Simulation summary

With DFT (r2SCAN), we obtain for Sr2Sn(OH)8 (P21/c) a heat capacity at 50 K and constant volume of 48 J/(mol K), a heat capacity at 100 K and constant volume of 122 J/(mol K), a heat capacity at 200 K and constant volume of 220 J/(mol K), a heat capacity at 298 K and constant volume of 277 J/(mol K), a heat capacity at 600 K and constant volume of 359 J/(mol K) and a heat capacity at 1000 K and constant volume of 399 J/(mol K).